According to r2SCAN+U, Ag₂Cr₃Cs₂O₁₁ (space group P1, #1) has a unit-cell volume of 374.9 Å³ and a number of atoms in the cell of 18. At the PET-OMat-S (machine-learned potential) level, CoPdRuSi₆ (space group P3m1, #156) shows a unit-cell volume (9 atoms) of 132.4 Å³. At the r2SCAN+rVV10 level, InMgScSe₃ (space group Cmcm, #63) shows a unit-cell volume of 599.8 Å³ and a number of formula units Z of 4. At the PBEsol level, HfMoNb₂O₆ (space group R3, #146) shows a unit-cell volume (hexagonal axes) of 345.9 Å³ and a number of formula units Z of 3. At the PBEsol level, MoNiTiW (space group F-43m, #216) shows a unit-cell volume of 228.1 Å³ and a number of atoms in the cell of 16. According to r²SCAN, Ba4Nb10O25 (space group I-4) has a unit-cell volume (78 atoms) of 1011 Å³ and a volume per atom of 12.96 Å³. At the r²SCAN level, MgNiTi (space group P4/nmm, #129) shows a unit-cell volume (Z = 2) of 94.02 Å³. At the N12 level, AlCo₃Y₂ (space group R-3m, #166) shows a unit-cell volume (hexagonal axes, 18 atoms) of 279.8 Å³.